1. scandium zirconium iron antimonide (Sc3Zr3FeSb2) (space group P-62m, no. 189): r²SCAN energy above hull 73 meV/atom, cohesive energy 4.86 eV/atom, states at Fermi level 0.51 per eV per atom, unenhanced Sommerfeld coefficient 10.80 mJ/(mol K²), density 6.08 g/cm³, formation energy with spin-orbit coupling -0.541 eV/atom
2. La4SeS3 (space group Pm-3m, no. 221): r2SCAN+rVV10 energy above hull 17 meV/atom, cohesive energy 6.01 eV/atom, states at Fermi level 0.58 per eV per atom, unenhanced Sommerfeld coefficient 10.96 mJ/(mol K²), density 5.84 g/cm³